First-principles data

| Formula | Symmetry | Case | Functional | Electronic specific heat coefficient C_el/T [mJ/(mol K²)] |
|---|---|---|---|---|
| RhNiP | F-43m | - | PBEsol+DMFT | 4.029 |
| Y3Ru2In | #123 | -2% biaxial strain parallel to (110) | PBEsol+DMFT | 7.608 |